First-principles data

When Ag2CuMnO4 [P2/m, monoclinic] is calculated with r2SCAN+U, the cell volume (8 atoms) is 95.92 Å³. When Hf7ZrAl4 [Cm, monoclinic] is calculated with HISS, the cell volume is 492.7 Å³, the number of atoms in the cell is 24 and the volume per atom is 20.53 Å³. When HfVO4 [P21, monoclinic] is calculated with MACE-MPA-0 (machine-learned potential) (remark: doubtful), the cell volume is 138.6 Å³ and the number of formula units Z is 2. When Ta3Cr5 [P4/mmm, tetragonal] is calculated with HISS+SOC, the cell volume (8 atoms) is 111.2 Å³ and the volume per atom is 13.90 Å³. We ran r2SCAN+rVV10 on Cs6PbSe4 [P63mc, hexagonal] and found that its cell volume is 941.8 Å³ and its number of formula units Z is 2. When zinc blende mercuric selenide is calculated with MACE-MPA-0+D3(BJ) (machine-learned potential), the cell volume is 237.9 Å³ and the number of formula units Z is 4. We ran rigid-ion Morse (force field) on NiAs-type barium monoxide and found that its cell volume (Z = 2) is 83.54 Å³. We ran r2SCAN on PtCu2Zn5 [I4/mmm] and found that its cell volume is 211.4 Å³ and its number of atoms in the cell is 16. When ScZrSi2As2 [P4mm, tetragonal] is calculated with PBEsol, the cell volume (6 atoms) is 106.2 Å³ and the volume per atom is 17.70 Å³. We ran r2SCAN on CaBi2O6 [P-31m] and found that its cell volume is 132.6 Å³ and its number of formula units Z is 1. We ran HSE06 on CuTa2O6 (copper(II) tantalate) [P21/c, monoclinic] and found that its cell volume is 205.7 Å³ and its number of atoms in the cell is 18. We ran PBEsol on ScZr2Ni2 [P4/mbm] and found that its cell volume (10 atoms) is 171.8 Å³ and its volume per atom is 17.18 Å³. When Ho6HgSe4 [Cmcm, orthorhombic] is calculated with r2SCAN+rVV10, the cell volume is 1081 Å³, the number of atoms in the cell is 44 and the volume per atom is 24.57 Å³. When Ru2Ni4Al3Ge3 [I4/mmm, tetragonal] is calculated with SevenNet-0 (machine-learned potential), the cell volume is 309.3 Å³, the number of formula units Z is 2 and the volume per atom is 12.89 Å³. We ran r2SCAN+rVV10 on CdVO3Cl [Pnma] and found that its cell volume is 385.7 Å³ and its number of formula units Z is 4. When In(SH)S [Pmn21] is calculated with r2SCAN, the cell volume is 147.5 Å³ and the number of atoms in the cell is 8. We ran r2SCAN on SrZnOSe [P63mc, hexagonal] and found that its cell volume is 165.3 Å³ and its number of atoms in the cell is 8. We ran r2SCAN on Cd2Hg3S5 [R3m] and found that its cell volume (hexagonal axes, 30 atoms) is 773.3 Å³. When TaNi6As [P4/mmm, tetragonal] is calculated with r2SCAN, the cell volume is 93.30 Å³ and the number of formula units Z is 1. When La5Ag4Sn [P4/mmm, tetragonal] is calculated with PET-OMat-S (machine-learned potential), the cell volume (Z = 1) is 286.9 Å³. We ran rVV10 on SnVSe2Te2 [P3m1] and found that its cell volume (Z = 1) is 162.5 Å³ and its volume per atom is 27.09 Å³. We ran PBE+U on Gd2OTe2 [P21/c, monoclinic] and found that its cell volume (Z = 4) is 520.8 Å³ and its volume per atom is 26.04 Å³. We ran r2SCAN on Fe7Al12 [P-1, triclinic] and found that its cell volume (Z = 1) is 256.5 Å³. When In2Al3P4As [R3m, rhombohedral] is calculated with r2SCAN, the cell volume (hexagonal axes) is 690.4 Å³ and the number of atoms in the cell is 30. We ran PBEsol on BaSrTi2O6 [Fm-3m] and found that its cell volume is 490.2 Å³ and its number of atoms in the cell is 40. We ran optB88-vdW on Ta5Pt3 [Cmmm] and found that its cell volume (16 atoms) is 272.5 Å³ and its volume per atom is 17.03 Å³. When KCo(C2H8N2)(CO3)2·H2O [P2/c] is calculated with r2SCAN+U+rVV10, the cell volume is 476.5 Å³ and the number of atoms in the cell is 50. We ran r2SCAN on SnCN2 [P63/mmc] and found that its cell volume is 131.4 Å³, its number of atoms in the cell is 8 and its volume per atom is 16.42 Å³. When LaYSb [P4/nmm, tetragonal] is calculated with GAM, the cell volume (6 atoms) is 193.6 Å³. We ran PBEsol on RbK4BH4 [Pmmn, orthorhombic] and found that its cell volume (Z = 2) is 734.6 Å³. We ran HSE06 on NbTi3Sb2P2 [P3m1, trigonal] and found that its cell volume is 142.4 Å³ and its number of atoms in the cell is 8. When Bi2S3 [P21/m] is calculated with HSE06 (remark: doubtful: it relaxed to a cell whose proportions differ from the given one's by over 8%), the cell volume is 296.7 Å³ and the number of formula units Z is 2.